Compound, Space group, Functional, Result
SrGe4O9, C2, DFT-PBEsol, volume of the conventional unit cell 351.0 Å³; number of atoms in the cell 28
Ga2Al2AsP2Sb, "Pm, monoclinic", DFT-PBEsol, unit cell volume (8 atoms) 183.5 Å³
V3Zn4, "P63/m, hexagonal", DFT-r2SCAN, unit cell volume 195.7 Å³; number of formula units Z 2; volume per atom 13.98 Å³
Cs2NiBr6, Fm-3m, r2SCAN+rVV10, conventional cell volume 1145 Å³; number of atoms in the cell 36
lead zirconate titanate 50/50 (Pb2ZrTiO6), "Pmm2, orthorhombic", AM05+U, volume of the conventional unit cell (10 atoms) 136.5 Å³
InGa2AlAs4, "R3m, rhombohedral", GFN1-xTB (tight binding), unit cell volume (hexagonal axes) 569.6 Å³; number of formula units Z 3
Pd3Ta2S8, "P-3m1, trigonal", r2SCAN+D3(BJ), conventional cell volume 311.7 Å³; number of formula units Z 1; volume per atom 23.98 Å³
K5CoO2Se, P4/mmm, r2SCAN+rVV10, unit cell volume 240.1 Å³; number of formula units Z 1; volume per atom 26.68 Å³
Al2AsSb, R3m, DFT-PBEsol, unit cell volume (hexagonal axes) 311.0 Å³; number of atoms in the cell 12
Pr2Tl, Pmmn, DFT-r2SCAN, unit-cell volume 382.7 Å³; number of atoms in the cell 12; volume per atom 31.89 Å³
Ra2MgCaSe4, "P2/m, monoclinic", PET-MAD-S 1.6+D3(BJ) (machine-learned potential), unit cell volume (8 atoms) 244.1 Å³; volume per atom 30.52 Å³
Ba8Sn4S15, "Pca21, orthorhombic", r2SCAN+D4, unit cell volume 6288 Å³; number of formula units Z 8